Calculated properties

hexagonal Hf₅AgSn₃ [P6₃/mcm, hexagonal] by r²SCAN → unit cell volume 378.2 Å³, number of formula units Z 2
hexagonal Ga₂InB₃N₆ [P6̄2m, hexagonal] by PET-OMat-S+D3(BJ) (machine-learned potential) → unit cell volume (Z = 1) 163.9 Å³, volume per atom 13.66 Å³
6H-zinc sulfide by DFT-LDA → unit cell volume 228.5 Å³, number of formula units Z 6
monoclinic VW₂Si₄Ge₂ [Cm, monoclinic] by GGA-PBEsol → unit cell volume 245.3 Å³, number of atoms in the cell 18, volume per atom 13.63 Å³
hexagonal Zr₅CdPb₃ [P6₃/mcm, hexagonal] by r²SCAN → unit cell volume (18 atoms) 409.0 Å³
tetragonal Ga₃Al [I4/mmm, tetragonal] by GGA-PBE → unit cell volume (8 atoms) 146.3 Å³
orthorhombic InB₂N₃ [Amm2, orthorhombic] by rev-vdW-DF2 → unit cell volume (24 atoms) 258.9 Å³
hexagonal Ti₂TaS₃ [P6̄m2, hexagonal] by r²SCAN → unit cell volume (6 atoms) 89.70 Å³